amorphous 36.9Ta₂O₅-29.8TiO₂-28.4GeO₂-5Nb₂O₅ (mol%) / r2SCAN+rVV10 (remark: a learned potential made the glass) / minimum thermal conductivity κ_min at 300 K from the Cahill model 0.80 W/m·K / high-temperature amorphous limit of thermal conductivity (Cahill–Pohl) 0.87 W/m·K / longitudinal wave velocity 4.25 km s⁻¹ / vT 2.37 km s⁻¹
TiTaCo2 (space group P4/mmm) / EAM (force field) / C44 106.9 GPa / Poisson's ratio (Hill) 0.359 / polycrystalline longitudinal elastic wave velocity vl 4.472 km s⁻¹ / polycrystalline transverse sound velocity 2.099 km s⁻¹ / Debye temperature derived from elastic moduli 291.7 K
tetragonal Rh₂CuTe (space group No. 139) / r2SCAN / ΔHf -0.07 eV/atom
trigonal Rh₃Zn₂Ga (space group No. 164) / r2SCAN / minimum Rh–Ga interatomic distance 2.55 Å / minimum Rh–Zn interatomic distance 2.56 Å
orthorhombic C₆H₂Br₂N₂O (space group No. 19) / r2SCAN+rVV10 / effective mass of holes in the c direction 8.6 mₑ / effective hole mass parallel to b 11 mₑ / m*h,a 35 mₑ
orthorhombic GdRu₂Si (space group No. 63) / r2SCAN (remark: the magnetic order is undecided) / largest local moment 7.07 Bohr magnetons / magnetic polarization J 0.00 T / absolute spin polarisation at the Fermi level 0.00 % / ferromagnetic stabilization energy relative to the lowest competing magnetic order -3 meV per magnetic atom
Hg2Cd3SSe4 (space group Imm2) / PBEsol / volumetric mass density 6.518 g/cm3 / mean nearest-neighbour (NN) spacing 2.594 Å / unit-cell edge length a 4.280 Å / lattice parameter b 21.38 Å / unit cell dimension c 6.049 Å / mean distance d_avg of the 4 nearest atoms from the Hg site 2.647 Å
triclinic AgAuBr₂Cl₂ (space group No. 2), -3% biaxial strain parallel to (001) / r2SCAN+D3(BJ) (remark: without LO-TO splitting) / ω_max(Γ) 340 cm-1